Simulation summary

We ran r²SCAN+rVV10 on glassy Si32.9Zr6.3O26.2N34.7 (remark: a learned potential made the glass) and found that its mean Born charge (N) is -2.42 e, its mean Born charge (O) is -2.04 e, its mean Born charge (Si) is 3.31 e and its mean Born charge (Zr) is 4.56 e.
We ran r²SCAN+rVV10 on glassy Si27.3Ca9.1O63.6 (remark: a learned potential made the glass) and found that its mean Born charge (Ca) is 2.34 e, its mean Born charge (O) is -1.68 e and its mean Born charge (Si) is 3.15 e.
When amorphous Ge36Si14Se50 is calculated with r²SCAN+rVV10 (remark: a learned potential made the glass), the mean Born charge (Ge) is 1.48 e, the mean Born charge (Se) is -1.71 e and the mean Born charge (Si) is 2.20 e.
When amorphous Sn63Ge27Zn10 oxide is calculated with r²SCAN+rVV10 (remark: a learned potential made the glass), the mean Born charge (Ge) is 3.63 e, the mean Born charge (O) is -2.00 e, the mean Born charge (Sn) is 4.13 e and the mean Born charge (Zn) is 2.27 e.
When glassy Zn16.3Sn12.6Al7.7Ga4.1O59.3 is calculated with r²SCAN+rVV10 (remark: a learned potential made the glass), the mean Born charge (Al) is 2.85 e, the mean Born charge (Ga) is 2.97 e, the mean Born charge (O) is -2.00 e, the mean Born charge (Sn) is 3.94 e and the mean Born charge (Zn) is 2.14 e.
We ran r²SCAN+rVV10 on glassy boron-carbon-nitrogen (62 at.% B, 9 at.% C and 29 at.% N, mass density 3.236 g cm⁻³) (remark: a learned potential made the glass; the glass is under strong stress) and found that its mean Born charge (B) is 1.33 e, its mean Born charge (C) is -1.81 e and its mean Born charge (N) is -2.24 e.
We ran r²SCAN+rVV10 on glassy La17.5Hf9.8Nb7.7O65 (remark: a learned potential made the glass) and found that its mean Born charge (Hf) is 4.82 e, its mean Born charge (La) is 4.26 e, its mean Born charge (Nb) is 5.52 e and its mean Born charge (O) is -2.52 e.
We ran r²SCAN+rVV10 on glassy Ga18.2Hf18.2O63.6 (remark: a learned potential made the glass) and found that its mean Born charge (Ga) is 3.07 e, its mean Born charge (Hf) is 4.82 e and its mean Born charge (O) is -2.25 e.
We ran r²SCAN+rVV10 on glassy germanium-tellurium-selenium (23 at.% Ge, 35 at.% Te and 42 at.% Se) (remark: a learned potential made the glass) and found that its mean Born charge (Ge) is 2.42 e, its mean Born charge (Se) is -1.37 e and its mean Born charge (Te) is 0.05 e.
We ran r²SCAN+rVV10 on amorphous Hf60Y22Al18 oxynitride with 20% N (remark: a learned potential made the glass) and found that its mean Born charge (Al) is 2.86 e, its mean Born charge (Hf) is 4.69 e, its mean Born charge (N) is -2.97 e, its mean Born charge (O) is -2.46 e and its mean Born charge (Y) is 3.86 e.
When glassy Hf13.4Ti9.9Ta8.6O68.1 is calculated with r²SCAN+rVV10 (remark: a learned potential made the glass), the mean Born charge (Hf) is 5.24 e, the mean Born charge (O) is -2.52 e, the mean Born charge (Ta) is 6.13 e and the mean Born charge (Ti) is 4.86 e.
We ran r²SCAN+rVV10 on glassy Zn31Sn12.7O56.3 (remark: a learned potential made the glass) and found that its mean Born charge (O) is -2.07 e, its mean Born charge (Sn) is 3.94 e and its mean Born charge (Zn) is 2.16 e.